First-principles data

- PdNi4 in I4/m, (110) surface, 4.0 Å film: PBEsol+DMFT γel 223.10 mJ/(mol K²)
- ScPd3In2 in P-3m1: r2SCAN meta-GGA E above hull 4 meV per atom, E_coh per atom 4.30 eV/atom, density of states at the Fermi energy 0.43 per eV per atom, γ_band 6.06 mJ/(mol K²), theoretical density 9.43 g/cm^3
- Se-Sb-As glass (34 at.% Sb and 23 at.% As, balance Se): r²SCAN+rVV10 (remark: a learned potential made the glass) phonon entropy at 300 K 5.26 k_B per atom, zero-point energy (ZPE) 23.1 meV per atom
- CdGaSbSe in No. 160: r²SCAN+rVV10 isochoric heat capacity CV at T = 50 K 40.4 J/(mol K), isochoric heat capacity CV at T = 100 K 71.6 J/(mol K), isochoric heat capacity CV at T = 200 K 90.8 J/(mol K), isochoric heat capacity CV at T = 298 K 95.6 J/(mol K), isochoric heat capacity CV at T = 600 K 98.8 J/(mol K), isochoric heat capacity CV at T = 1000 K 99.2 J/(mol K)
- ZrRhAs in No. 216: r2SCAN meta-GGA isochoric heat capacity CV at T = 50 K 15.6 J/(mol K), isochoric heat capacity CV at T = 100 K 44.7 J/(mol K), isochoric heat capacity CV at T = 200 K 65.1 J/(mol K), isochoric heat capacity CV at T = 298 K 70.2 J/(mol K), isochoric heat capacity CV at T = 600 K 73.5 J/(mol K), isochoric heat capacity CV at T = 1000 K 74.4 J/(mol K)
- Ba2Pd6SnGe in No. 12: r2SCAN meta-GGA E above hull 31 meV per atom, E_coh per atom 4.22 eV/atom, density of states at the Fermi energy 0.42 per eV per atom, γ_band 10.0 mJ/(mol K²), theoretical density 7.99 g/cm^3, formation energy E_f calculated with spin–orbit coupling (SOC) -0.639 eV/atom
- BiPtScO6 in P42nm: r2SCAN meta-GGA 50 K vibrational entropy 10.8 J/(mol K), 100 K vibrational entropy 42.3 J/(mol K), 200 K vibrational entropy 112.5 J/(mol K), 298 K vibrational entropy 172.8 J/(mol K), 600 K vibrational entropy 306.9 J/(mol K), 1000 K vibrational entropy 415.8 J/(mol K)
- beta-Y2Si2O7 in C2/m: PET-OMAD-S (machine-learned potential) average linear CTE at 300 K 1.431 ×10⁻⁶ K⁻¹, mode-averaged Grüneisen parameter at T = 300 K 0.263, Cp at 300 K 191.6 J/(mol K), entropy (298.15 K) 188.1 J/(mol K); vs measured: linear thermal expansion coefficient 3.88 10⁻⁶/K (β, ceramic, 298 to 1373 K)